compound; method; reflectance at 450 nm [%]; reflectance at 550 nm [%]; reflectance at 633 nm [%]; reflectance at 650 nm [%]
B2 PbS; DFT (r2SCAN); 50; 43; 41; 40